First-principles data

Formula & Space group & Case & Functional & Remark & Result \\
\hline
Ba₂Pt₅Au₅ & #47 & - & DFT (r2SCAN) & - & shear modulus G 50.8 GPa; Young's modulus 135 GPa; Poisson coefficient 0.33; ρ_calc 15 g/cc; B 129 GPa; universal anisotropy index (5G_V/G_R + K_V/K_R − 6) 0.15 \\
rhombohedral BiAlO3 & R3c & - & AMSET without the carriers' screening of phonons (r2SCAN's bands fitted to HSE06's, with spin-orbit coupling) & - & hole mobility at 600 K (AMSET) 1 cm²/(V s); (S²σ)_max for hole doping (AMSET, T = 600 K) 4.7 μW/(cm K²); thermoelectric power from AMSET for 10¹⁹ holes/cm³ at 600 K 564 μV/K; dimensionless figure of merit at 600 K, optimized over hole concentration, for an assumed phonon thermal conductivity 0.25; μ_h (AMSET, 600 K, second-best axis) 1 cm²/(V s); 1/τ_POP (holes, pure crystal, 600 K) 525.4 per ps \\
Rh2PdZn3 & P4/mmm & -0.5% biaxial strain in the (100) plane & DFT (r2SCAN) & - & frequency of the lowest Γ-point optical mode (negative values denote imaginary frequencies) 105.1 cm⁻¹ \\
Ce₂UTaN₆ & #14 & - & DFT (r2SCAN) & - & 5f-projected electron count per U site in the occupied bands 2.6; centroid of the occupied U 5f PDOS (E_F = 0) -2.53 eV; 5d-projected electron count per Ta site in the occupied bands 2.5; centroid of the occupied Ta 5d PDOS (E_F = 0) -4.28 eV; 2p-projected electron count per N site in the occupied bands 3.8; centroid of the occupied N 2p PDOS (E_F = 0) -3.19 eV \\
C₅H₄BrClCuN & #14 & - & r2SCAN+rVV10 & - & second-order elastic constant C11 33.9 GPa; second-order elastic constant C12 12.1 GPa; second-order elastic constant C13 7.2 GPa; second-order elastic constant C22 25.3 GPa; second-order elastic constant C23 9.2 GPa; second-order elastic constant C33 22.5 GPa \\
wurtzite beryllium monoxide & #186 & (F_O + B_Be) complex & PBE0 & B_Be–F_O(-3) can rearrange into a lower defect; B_Be–F_O can rearrange into a lower defect & (2-/3-) thermodynamic transition level above the valence band edge 8.46 eV \\
Ti₄C₃N & #166 & - & DFT (r2SCAN) & - & heat of formation -1.25 eV per atom \\
YSc₈ & #139 & - & DFT (r2SCAN) & - & bulk resistivity times mean free path along the axis where the product is largest 21.9 ×10⁻¹⁶ Ω m²; transport spin polarisation 13 % \\
CdP2 & I4122 & As on P's site, in the growth that favours it most & r2SCAN with HSE06 band edges & - & ΔE_f(q = 0) with the Fermi energy at the VBM 0.11 eV \\
Cr₆US₈ & #148 & - & DFT (r2SCAN) & - & heat of formation -1.04 eV per atom \\
HfV2Ga4 & I4/mmm & (101) surface, 8.0 Å film & DFT (PBEsol) & - & work function 4.64 eV \\
K3BaNb4O12 & Im-3m & - & r2SCAN+rVV10 & - & charge-current spin polarization P_j (majority spin positive) 0.00 %; square root of the Fermi-surface average of v_F² 5.27 10⁵ m/s; minimum plasma energy ħω_p over all directions 2.89 eV; ρλ figure of merit 31.0 10⁻¹⁶ Ω m²; ρ_0λ along the optimal transport axis 31.0 10⁻¹⁶ Ω m²; worst-axis ρλ product 31.0 10⁻¹⁶ Ω m² \\
Zr2TiO6 & I41/amd & - & DFT (r2SCAN) & - & V/N 13.4 Å3/atom \\
C₇H₅N₃OS & #14 & - & r2SCAN+rVV10 shifted to the HSE06 gap & - & long-wavelength index of refraction 1.89; electronic part of the relative permittivity (ε_el) 3.59; refractive index at 589 nm 1.99; birefringence in the long-wavelength limit 0.628; Δn at 589 nm 0.761; Abbe number 11 \\
KLiTlBr₃ & #11 & - & r2SCAN+rVV10 & - & NN Li–Br separation 2.45 Å; NN Tl–Br separation 3.08 Å; NN K–Br separation 3.23 Å \\
TlPuSbO6 & Cm & - & DFT (r2SCAN) & - & heat of formation -1.89 eV per atom \\
Y3RhSn3 & C2/m & - & DFT (r2SCAN) & - & mean net atomic charge of Y from Bader analysis 1.60 e; mean net atomic charge of Rh from Bader analysis -1.43 e; mean net atomic charge of Sn from Bader analysis -1.12 e \\
Rh₆In₂Sn₃B₂ & #189 & - & DFT (r2SCAN) & - & Fermi-level DOS projected onto Rh 4d orbitals (per eV per Rh atom) 0.32; Fermi-level DOS projected onto In 5s orbitals (per eV per In atom) 0.024; Fermi-level DOS projected onto In 5p orbitals (per eV per In atom) 0.21; Fermi-level DOS projected onto Sn 5s orbitals (per eV per Sn atom) 0.046; Fermi-level DOS projected onto Sn 5p orbitals (per eV per Sn atom) 0.23; Fermi-level DOS projected onto B 2p orbitals (per eV per B atom) 0.15 \\
Cs2Pb2STe2 & C2/m & - & hybrid DFT (HSE06) & - & heat of formation -0.78 eV per atom \\
Hf₀.₅Rh₀.₅Sn & #198 & configurationally random alloy & DFT (r2SCAN) & The cell didn't keep the structure that is given, since its atoms moved up to 1.2 Å from their sites and it was strained by 5%, so its values are those of a distorted form & mixing enthalpy 34.0 meV/atom; Ω (regular solution model) 0.272 eV per shared site; ρ_calc 10.48 g/cc; volume expansion relative to Vegard's rule 4.9 % \\
Sc₂Rh₅P₂ & #123 & - & DFT (r2SCAN) & - & 3d-projected electron count per Sc site in the occupied bands 1.7; centroid of the occupied Sc 3d PDOS (E_F = 0) -2.50 eV; 4d-projected electron count per Rh site in the occupied bands 8.3; centroid of the occupied Rh 4d PDOS (E_F = 0) -2.78 eV; 3p-projected electron count per P site in the occupied bands 3.5; centroid of the occupied P 3p PDOS (E_F = 0) -5.45 eV \\
HfZr₅Co₆ & #71 & - & DFT (r2SCAN) & - & Drude plasma energy ħΩ_p 4.48 eV; r.m.s. Fermi speed 5.03 ×10⁵ m/s; bulk resistivity × electron mean free path 13.1 ×10⁻¹⁶ Ω m²; lowest Drude plasma frequency 4.41 eV; maximum plasma energy ħω_p 4.52 eV; resistivity scaling figure of merit ρλ for the best axis 12.8 ×10⁻¹⁶ Ω m² \\
CaCuP & P63/mmc & - & HSE06 with spin-orbit coupling where it matters, at 300 K & - & electron density-of-states effective mass (HSE06) 2.51 m_0 \\
YCuO₂ (112̄0)/SrH₂ (001) interface, fit 2 & - & - & r2SCAN+rVV10 & - & separation work 1.48 J/m^2; minimum distance across the interface d_min 2.22 Å; interface dipole -0.0818 eV \\